{"compound": "Cs₃NaTc₂O₈", "space_group": "C2/m", "method": "r2SCAN meta-GGA", "magnetic moment [μB/atom]": 0.0}
{"compound": "Ba₂Cu₂AmNbO₈", "space_group": "P4/mmm", "method": "r2SCAN+U", "magnetic moment [μB/atom]": 0.0}